Calculated properties

Li2TiSe3 (space group Imm2) | PBEsol+DMFT | largest local d moment surviving at long times in the paramagnet: 0.034 μ_B | maximum equal-time d-shell moment: 1.476 μ_B